Computed values

Calculations on Mo2Au (space group Fmmm) with PBEsol+DMFT yield a γ of 6.351 mJ/(mol K²).
With PBEsol+DMFT, we obtain for CaRuPtSi2 (space group I-4m2) a γ of 3.625 mJ/(mol K²).
With PBEsol+DMFT, we obtain for Hf2NiGa3 (space group R-3m) a γ of 9.744 mJ/(mol K²).
Calculations on ScTaMoIr (space group F-43m) with PBEsol+DMFT yield a γ of 14.876 mJ/(mol K²).
Calculations on NbGeO4 (space group Cmmm) with PBEsol+DMFT yield a γ of 5.238 mJ/(mol K²).
With PBEsol+DMFT, we obtain for RhSn2 (space group Fm-3m) a γ of 2.745 mJ/(mol K²).
With PBEsol+DMFT, we obtain for TiCoAl (space group P-62m) a γ of 5.730 mJ/(mol K²).
Calculations on the (110) surface of TiNbMoZn (space group P4mm) (6.9 Å film) with PBEsol+DMFT yield a γ of 12.640 mJ/(mol K²).
Calculations on V4N2AsSb (space group P-6m2) with PBEsol+DMFT yield a γ of 27.144 mJ/(mol K²).
Calculations on the (100) surface of FeNbGe2 (space group P4/nmm) (7.2 Å film) with PBEsol+DMFT yield a γ of 39.808 mJ/(mol K²).
With PBEsol+DMFT, we obtain for ErZrCo2 (space group Fm-3m) (-3% biaxial strain in the (110) plane) a γ of 13.348 mJ/(mol K²).
Calculations on Co3Ti2Si (space group P-3m1) with PBEsol+DMFT yield a γ of 26.034 mJ/(mol K²).
With PBEsol+DMFT, we obtain for CoVAl (space group I4mm) a γ of 9.771 mJ/(mol K²).
With PBEsol+DMFT, we obtain for ZrNiP (space group P-6m2) a γ of 4.731 mJ/(mol K²).
Calculations on YRu2GeSi (space group I4mm) with PBEsol+DMFT yield a γ of 5.700 mJ/(mol K²).
Calculations on HfMn2As2 (space group I4/mmm) with PBEsol+DMFT yield a γ of 13.680 mJ/(mol K²).